C9H15NO7S (No. 1) | r2SCAN+rVV10 | energy above hull: 252 meV/atom | cohesive energy: 4.46 eV/atom | density: 1.68 g/cm³
MnAs2O6 (No. 162) | r2SCAN+U | energy above hull: 0.0 meV/atom | density: 5.29 g/cm³
Rb2NpPuO6 (No. 225) | DFT-r2SCAN | energy above hull: 58 meV/atom | cohesive energy: 5.53 eV/atom | density: 7.73 g/cm³ | formation energy with spin-orbit coupling: -2.956 eV/atom
KNa2Sn2I7 (No. 44) | r2SCAN+rVV10 | energy above hull: 45 meV/atom | cohesive energy: 2.68 eV/atom | density: 4.11 g/cm³ | formation energy with spin-orbit coupling: -0.975 eV/atom
Cs3OsN3 (P63/m) | r2SCAN+rVV10 | energy above hull: 0.0 meV/atom | cohesive energy: 3.91 eV/atom | density: 5.14 g/cm³ | formation energy with spin-orbit coupling: -0.296 eV/atom
Ca2GeS4 (No. 70) | r2SCAN+rVV10 | energy above hull: 53 meV/atom | cohesive energy: 4.53 eV/atom | density: 2.70 g/cm³ [experimental value: Ca2GeS4 (orthorhombic, Pnma): density = 2.58 g/cm³]
Na6PoO5 (No. 107) | DFT-r2SCAN | energy above hull: 25 meV/atom | cohesive energy: 3.33 eV/atom | density: 4.16 g/cm³ | formation energy with spin-orbit coupling: -1.374 eV/atom
MgMnGaO4 (No. 91) | r2SCAN+U | energy above hull: 10 meV/atom | density: 4.88 g/cm³